compound & space group & system & theory & remark & result \\
\hline
BeTe$_{2}$Zn & P3m1 & - & r2SCAN+rVV10 & - & formation energy relative to the convex hull 34 meV/atom; cohesive energy 3.11 eV atom⁻¹; D$_{calc}$ 5.42 g/cm3; heat of formation with spin-orbit effects included -0.453 eV atom⁻¹ \\
OSbSc$_{2}$ & Pmmn & - & linear response in r2SCAN & - & λ 0.38 \\
Al$_{4}$MnSe$_{8}$Zn & P$\bar{4}$ & - & r2SCAN+rVV10 & - & calculated energy band gap 2.62 eV \\
BiK$_{6}$Sr & P4/nmm & wavelength: 633, thickness: 10 & r2SCAN meta-GGA & - & red–green coordinate a* 13; b* (yellowness/blueness) 0.0; chroma in the L*a*b* color space 13; solar absorptance of a flat surface 54 %; T$_{vis}$ (daylight, 10 nm thick film) 83 %; hyperbolic window width ΔE 0.00 eV \\
V3CrSe8 & R-3m & sheet, 1 layer & r2SCAN+rVV10 & - & cleavage energy E$_{cl}$ 0.34 J/m2 \\
NiPd6Sb & C2/m & - & r2SCAN meta-GGA & - & density of states at the Fermi energy including spin-orbit interaction 0.43 per eV per atom \\
La$_{6}$NPtRh$_{2}$ & R3 & - & r2SCAN meta-GGA & - & partial DOS of La 5d states at E$_{F}$ per eV and La atom 0.91; partial DOS of La 4f states at E$_{F}$ per eV and La atom 0.088; partial DOS of Rh 4d states at E$_{F}$ per eV and Rh atom 0.20; partial DOS of Pt 5d states at E$_{F}$ per eV and Pt atom 0.10; partial DOS of N 2p states at E$_{F}$ per eV and N atom 0.090 \\
CoNSbSr$_{2}$ & P4/mmm & - & r2SCAN meta-GGA & - & nearest-neighbour bond length d(Co–N) 1.80 angstrom; nearest-neighbour bond length d(Sr–N) 2.83 angstrom; nearest-neighbour bond length d(Sr–Sb) 3.36 angstrom \\
BiP$_{3}$S$_{2}$Y$_{6}$ & C2/m & - & r2SCAN meta-GGA & - & R at λ = 450 nm 31 %; R at λ = 550 nm 26 %; R at λ = 633 nm 24 %; R at λ = 650 nm 23 % \\
AuIn & P6$_{3}$/mmc & - & r2SCAN meta-GGA & - & V$_{zz}$(In) 2.95 ×10²¹ V/m²; EFG asymmetry parameter η at the In site 0.00; modulus of the indium nuclear quadrupole coupling e²Qq/h 55.1 MHz; max. NQR freq. (In) 9.19 MHz \\
AsInLi$_{4}$O$_{6}$ & C2 & substitutional fluorine impurity at the oxygen site, 4c site (0.22, 0.01, 0.73) & r2SCAN with HSE06 band edges & - & emission bandwidth at 300 K for hole capture by a center of charge -1 0.78 eV \\
Ba$_{2}$LaO$_{7}$Ti$_{2}$ & I4/mmm & - & r2SCAN+U & - & logarithmic derivative of the magnetic moment with respect to volume 0.90; hydrostatic bulk modulus 136 GPa \\
Sm3InS6 & Pnnm & - & r2SCAN meta-GGA & 4f levels left out & dE_g/dP -27.0 meV/GPa; calculated V(dE_g/dV) 2.25 eV; calculated hydrostatic deformation potential of the lowest direct gap (dE/d ln V) 2.25 eV; hydrostatic bulk modulus 83.4 GPa \\
Y12Ni6Te & Im-3 & - & r2SCAN meta-GGA & - & V$_{zz}$(Te) 0.00 ×10²¹ V/m² \\
HfMnS$_{5}$Sr$_{2}$ & Cmc2$_{1}$ & at a temperature of 300 K & r2SCAN meta-GGA & - & upper cut-off frequency enclosing 50% of the integrated spectral thermal conductivity κ(ω) 38 cm⁻¹; upper cut-off frequency enclosing 90% of the integrated spectral thermal conductivity κ(ω) 122 cm⁻¹ \\
A15 Mo$_{3}$Sn & - & - & r2SCAN meta-GGA & - & interband part of Im ε(ω) at a photon energy of 3 eV 22; interband part of Im ε(ω) at a photon energy of 5 eV 9.2 \\